[r²SCAN] NbRuAs (niobium ruthenium arsenide) (P-62m): distance to the convex hull = 115 meV atom⁻¹, crystal binding energy relative to isolated atoms = 5.69 eV atom⁻¹, total DOS at the Fermi energy = 0.75 per eV per atom, bare Sommerfeld coefficient = 5.28 mJ/(mol K²), ρ_calc = 9.68 g/cm^3
[r²SCAN+U] Na2CoGeO4 (Pmn21): phonon contribution to the entropy (T = 50 K) = 11.2 J/(mol K), phonon contribution to the entropy (T = 100 K) = 42.4 J/(mol K), phonon contribution to the entropy (T = 200 K) = 110.4 J/(mol K), phonon contribution to the entropy (T = 298 K) = 167.2 J/(mol K), phonon contribution to the entropy (T = 600 K) = 288.0 J/(mol K), phonon contribution to the entropy (T = 1000 K) = 385.6 J/(mol K)
[r²SCAN] Mg2PdO4 (magnesium palladium oxide) (Cmmm): phonon contribution to the entropy (T = 50 K) = 2.8 J/(mol K), phonon contribution to the entropy (T = 100 K) = 16.1 J/(mol K), phonon contribution to the entropy (T = 200 K) = 59.5 J/(mol K), phonon contribution to the entropy (T = 298 K) = 103.6 J/(mol K), phonon contribution to the entropy (T = 600 K) = 206.5 J/(mol K), phonon contribution to the entropy (T = 1000 K) = 291.2 J/(mol K)
[r²SCAN] Ba2NbWN5 (barium niobium tungsten nitride) (Cmc2_1): phonon contribution to the entropy (T = 50 K) = 25.2 J/(mol K), phonon contribution to the entropy (T = 100 K) = 72.0 J/(mol K), phonon contribution to the entropy (T = 200 K) = 153.0 J/(mol K), phonon contribution to the entropy (T = 298 K) = 216.9 J/(mol K), phonon contribution to the entropy (T = 600 K) = 351.9 J/(mol K), phonon contribution to the entropy (T = 1000 K) = 460.8 J/(mol K)
[r²SCAN] Pr(HCO2)3 (R3m): phonon contribution to the entropy (T = 50 K) = 14 J/(mol K), phonon contribution to the entropy (T = 100 K) = 57 J/(mol K), phonon contribution to the entropy (T = 200 K) = 144 J/(mol K), phonon contribution to the entropy (T = 298 K) = 209 J/(mol K), phonon contribution to the entropy (T = 600 K) = 351 J/(mol K), phonon contribution to the entropy (T = 1000 K) = 481 J/(mol K)
[r²SCAN] Ga27As25N2 (R3m): distance to the convex hull = 63 meV atom⁻¹, crystal binding energy relative to isolated atoms = 3.33 eV atom⁻¹, total DOS at the Fermi energy = 0.003 per eV per atom, bare Sommerfeld coefficient = 0.32 mJ/(mol K²), ρ_calc = 5.36 g/cm^3
[r²SCAN] Ba3Nb16O23 (barium niobium oxide) (Cmmm): distance to the convex hull = 0.0 meV atom⁻¹, crystal binding energy relative to isolated atoms = 6.78 eV atom⁻¹, total DOS at the Fermi energy = 0.17 per eV per atom, bare Sommerfeld coefficient = 16.4 mJ/(mol K²), ρ_calc = 6.90 g/cm^3
[PBEsol+DMFT at 600 K with a fixed double counting] Ti2GaC MAX phase (P63/mmc): smaller of the magnetic-ion shares of the valence and conduction band edge states in DMFT, taken as 0 when no gap exists or a wide band sets it = 0.00 %, electronic heat capacity coefficient by DMFT = 3.48 mJ/(mol K²)